Simulation summary

formula, space group, system, theory, surface ionization energy [eV]
Ga2S5Sr2, Pbca, "(001)-oriented surface, outermost layer half a plane of Sr, subsurface half a plane of Sr and S, from the bulk band edges", r²SCAN, 5.0
Cu2CdGeSSe3, Cm, "(010) surface, 16.0 Å film", HSE06, 6.0
ordered In0.25Al0.75P, P-43m, "(110)-oriented surface, outermost layer InAlP2, subsurface P, from the bulk band edges", HSE06, 6.0
Ag2CuAsS4, I-4, "(101) surface, ending in half a plane of Ag over S and Cu, from the bulk band edges", r²SCAN, 5.3
BaF3, Pmmn, "(001)-oriented surface, outermost layer 2 F, subsurface Ba, from the bulk band edges", r²SCAN, 8.7
AsPPt, P2_13, "(210)-oriented surface, outermost layer As, subsurface half a plane of Pt and P, from the bulk band edges", r²SCAN, 5.2
Ba4O6Zr, R-3c, "(10-11)-oriented surface, outermost layer Ba, subsurface O, from the bulk band edges", r²SCAN, 4.0
Ba6Ni5O15, R32, "(11-20)-oriented surface, outermost layer 2 Ba, subsurface BaO2, from the bulk band edges", r2SCAN+U, 3.2